First-principles data

Bi4As3S in Pm by r²SCAN+rVV10 => total magnetic moment per formula unit 0.00 μB
CsTlTe2 in I4/mcm by r²SCAN+rVV10 => total spin moment 0.00 μB/formula unit
half-Heusler TiCoSb by B3LYP => total spin moment per formula unit 0.00 μB
Sr3Fe2TiO9 in P4/mmm by r²SCAN+U => magnetic moment 8.00 μB per formula unit